DFT results

At the PET-OMAD-S (machine-learned potential) level, Zn2PdCa2 [C2/m] shows a unit cell volume (Z = 2) of 211.9 Å³.

At the PET-OMAD-S (machine-learned potential) level, CdAs [Fm-3m] shows a unit cell volume (Z = 4) of 172.5 Å³.

According to DFT-PBEsol, Au2Ir4Sc5K [P4/mmm] has a unit cell volume of 217.2 Å³ and a number of atoms in the cell of 12.

At the r2SCAN+U level, CoZnPb2Ge2O8 [P3] shows a unit cell volume (42 atoms) of 641.8 Å³.

At the rVV10 level, VOI [P2/c] shows a unit cell volume of 122.3 Å³ and a number of formula units Z of 2.

According to DFT (LDA), Ti4RuAlC2 [P-6m2] has a unit cell volume (Z = 1) of 101.2 Å³.

According to EAM (force field), PtAg5 [P-3m1] has a unit cell volume of 98.37 Å³ and a number of formula units Z of 1.

According to Stillinger-Weber (force field), Hg2CdSSeTe [Imm2] has a unit cell volume (Z = 2) of 343.7 Å³ and a volume per atom of 28.64 Å³.